cooperite (PtS) by a model fitted to full electron-phonon transport (PBEsol, on bands fitted to HSE06's, with spin-orbit coupling) → highest direction-averaged hole power factor (PF), modeled by a fit to full matrix elements 43 μW/(cm K²), optimized power factor S²σ for electron doping (directional mean, model calibrated on full matrix elements) 43 μW/(cm K²)
monoclinic InRbP₂O₇ in P2₁/c, #14 by r²SCAN → rubidium electric field gradient (V_zz) -3.46 ×10²¹ V/m², η of the EFG at Rb 0.15, magnitude of e²qQ/h at the Rb site 11.2 MHz, highest zero-field quadrupole resonance frequency of the Rb nuclei 5.60 MHz, indium electric field gradient (V_zz) -2.93 ×10²¹ V/m², η of the EFG at In 0.19
cubic YCe₃S₄ in Pm3̄m, #221 by HSE06 → computed band gap E_g 0.00 eV
orthorhombic Ir₂Si₃ in Pca2₁, #29 by r²SCAN → computed band gap E_g 0.00 eV
cubic Ir₃Ru in Pm3̄m, #221 by PBEsol → mass density 20.31 g/cc, average distance from each atom to its closest neighbor 2.696 Å, lattice constant a 3.812 Å, mean distance d_avg of the 12 nearest atoms from the Ru site 2.696 Å
orthorhombic Mg₃CaO₄ in Cmmm, #65 by r²SCAN → conduction-band effective mass along c 0.37 m0, conduction-band effective mass along a 0.37 m0, effective electron mass in the b direction 0.37 m0
HfSn6O8 in R-3 by r²SCAN → modulus of rigidity (G) 30 GPa, elastic modulus 70 GPa
orthorhombic Pt₂Zr in Pnma, #62 by r²SCAN → ΔE_f -1.09 eV atom⁻¹
MoTeSe on Mo0.5W0.5Se2 by r2SCAN+rVV10 with HSE06 band edges (remark: this method failed a lab check: barrier for holes) → valence band offset of Mo₀.₅W₀.₅Se₂ with respect to MoTeSe 0.314 eV
rhombohedral BiGdSe₃ in R3m, #160 by r2SCAN+rVV10 → mass density 6.92 g/cc, signed distance to the hull of all other phases (positive above) 54 meV atom⁻¹, cohesion energy 4.24 eV atom⁻¹
orthorhombic In₂Ca₃P₄ in Pnnm, #58, electrons by HSE06 with spin–orbit coupling → thermoelectric power at 600 K and a carrier density of 1e+18 cm⁻³ -564 uV/K, thermoelectric power at 600 K and a carrier density of 1e+19 cm⁻³ -368 uV/K, thermoelectric power at 600 K and a carrier density of 1e+20 cm⁻³ -181 uV/K, thermoelectric power at 600 K and a carrier density of 1e+21 cm⁻³ -42 uV/K
monoclinic TlBS₃ in P2₁/c, #14 by r2SCAN with spin–orbit coupling → relaxation-time-normalized electrical conductivity of the undoped crystal along its most conductive axis at 900 K 8.5e-05 ×10¹⁸ per Ω m s, second-largest principal value of intrinsic σ/τ at 900 K 8.2e-05 ×10¹⁸ per Ω m s, σ_3/τ (undoped, 900 K) 6.8e-05 ×10¹⁸ per Ω m s
Ba2GdInSe5 in Cmc21, at 600 K by r2SCAN+rVV10 → κ_L along a in a single 100 nm grain 1.3 W m-1 K-1, κ_L ∥ b (within one 100 nm grain) 0.47 W m-1 K-1, grain-interior phonon thermal conductivity parallel to c at 100 nm grain size 0.57 W m-1 K-1
orthorhombic FeTlI₃ in Pnma, #62 by r2SCAN+U+rVV10 shifted to the HSE06 gap → long-wavelength index of refraction 2.35, ε_inf 5.52, n at 589 nm 2.48, birefringence in the long-wavelength limit 0.054, birefringence value (Δn) at λ = 589 nm 0.069, Abbe no. 13
tetragonal Fe₂Cu₂La₂Ba₂O₁₁ in P4mm, #99 by r2SCAN+U → volume per atom 12.8 Å³/atom
orthorhombic Al₂Ag₃Ca in Cmmm, #65 by r²SCAN → dimensionless electron–phonon coupling λ_el-ph 0.306, conduction-electron mean free path at room temperature 13.50 nm
GaSiAsSe in P3m1, at 300 K by r2SCAN+rVV10 → κ_L along a in a single 100 nm grain 16 W m-1 K-1, κ_L ∥ b (within one 100 nm grain) 16 W m-1 K-1, grain-interior phonon thermal conductivity parallel to c at 100 nm grain size 0.90 W m-1 K-1
tetragonal AlPd₅Ti in P4/mmm, #123 by r²SCAN → worst-axis resistivity scaling figure of merit ρ_0 × λ 32.0 ×10⁻¹⁶ Ω m²
monoclinic Ir₂Y₃Si₄ in C2/m, #12 by r²SCAN → elastic modulus c44 51.4 GPa, elastic modulus c55 81.7 GPa, elastic modulus c66 52.4 GPa, elastic modulus c15 -27.0 GPa, elastic modulus c25 -17.4 GPa, elastic modulus c35 -41.7 GPa
trigonal SrSWO₆ in P3, #143 by HSE06 → volume per atom 14.7 Å³/atom
Er2Ru2O7 in Fd-3m by PBEsol+U (remark: without LO-TO splitting) → maximum zone-center phonon frequency (no LO-TO splitting) 725 cm⁻¹
SnGe5C2 in Cmm2, at 6 GPa by PET-OMat-S (machine-learned potential) (remark: doubtful: it relaxed to a cell whose proportions differ from the given one's by over 8%) → softest optical mode frequency at q = 0 (negative if unstable) 67.02 cm⁻¹
monoclinic Sn₂Pb₄S₃Se₃ in Cm, #8 by r²SCAN → ΔE_f -0.59 eV atom⁻¹
tetragonal AlZn₃Au₄La₂ in P4̄m2, #115 by r²SCAN (remark: metallic, and in good metals electrons carry most of the heat) → B/G 7.01, longitudinal acoustic velocity 3.34 km s⁻¹, shear sound velocity 1.16 km s⁻¹, average speed of sound 1.32 km s⁻¹, θ_D 143 K, minimum phonon thermal conductivity 0.42 W m-1 K-1
ZnAlAsS in R3m, temperature: 900, carriers: electrons, doping: 19 by r2SCAN's bands with HSE06's correction to the gap (with spin-orbit coupling) → computed SOC-corrected band gap 2.18 eV
B2 ScAl in Pm-3m by r2SCAN+rVV10 → net spin moment 0.00 μ_B/atom
hexagonal SiGe in P6₃mc, #186, +1% isotropic strain within the (101̄0) plane by LDA → strain energy per atom 2.419 meV atom⁻¹, mean in-plane stress σ_∥ (positive = tensile) 1.862 GPa
monoclinic ZnHgSn₂S₄ in Cm, #8 by MACE-MPA-0 (machine-learned potential) → softest optical mode frequency at q = 0 (negative if unstable) 33.16 cm⁻¹
cubic SnCa₆O₈ in Fm3̄m, #225, nitrogen at the oxygen position, at (0.22, 0, 0), Wyckoff 24e, for the growth condition that minimizes the defect's E_f by r2SCAN with HSE06 band edges → ΔH_f (E_F = E_VBM + E_g/2) 3.39 eV
orthorhombic MnMg₃N₄ in Pmn2₁, #31 by r²SCAN → frequency of the highest phonon mode 836 cm⁻¹, average phonon frequency 415 cm⁻¹, Θ_D from the first moment of the phonon DOS 796 K, maximum phonon gap width Δω_max 27 cm⁻¹, energy of zero-point lattice vibrations 77.1 meV atom⁻¹, constant-volume specific heat (Cv, 298 K) 0.773 J/(g K)
Zr3IrPtAuZn3 in P-6 by r²SCAN → zirconium electric field gradient (V_zz) 5.28 ×10²¹ V/m², η of the EFG at Zr 0.33, magnitude of e²qQ/h at the Zr site 22.5 MHz, highest zero-field quadrupole resonance frequency of the Zr nuclei 6.61 MHz, zinc electric field gradient (V_zz) 2.93 ×10²¹ V/m², η of the EFG at Zn 0.84
orthorhombic Cr₂BiGeO₈ in Cmmm, #65 by r²SCAN → Curie temperature 176 K, T_ord (mean field) 306 K, Curie-Weiss temperature θ_CW 306 K, total magnon bandwidth W_mag 111 meV